Computed values

Within r²SCAN+rVV10, InTeSe (P2₁/c, monoclinic) is found to have a computed band gap of 1.03 eV. Within HSE06, the potassium copper oxide K₃Cu₂O₄ (Cmcm, orthorhombic) is found to have a computed band gap of 2.14 eV. the copper uranium bromide CuUBr₆ (C2, monoclinic) was studied in r²SCAN+U+rVV10, where its computed band gap equals 1.28 eV. Within HSE06, the titanium manganese sulfide TiMn₂S₆ (C2/m, monoclinic) (remark: doubtful: the k-points may have missed a band edge, or a crossing of bands) is found to have a computed band gap of 0.62 eV.